Computed values

At the r2SCAN meta-GGA level, MgNb$_2$Si (Fmm2) shows a cell volume (288 atoms) of 5152 Å³. According to r2SCAN meta-GGA, Hf2Al5Ge (P4/mmm) has a cell volume of 135.6 Å³, a number of formula units Z of 1 and a volume per atom of 16.95 Å³.